First-principles data

With r²SCAN, we obtain for K2Pd3S4 (Fddd) (at 300 K) an ω at 50% κ<sub>ph</sub> accumulation of 84 cm^-1 and an ω at 90% κ<sub>ph</sub> accumulation of 160 cm^-1.
Calculations on PbB<sub>2</sub>O<sub>4</sub> (Cccm, #66) with DFT-LDA yield a volume per atom of 10.7 A^3/atom.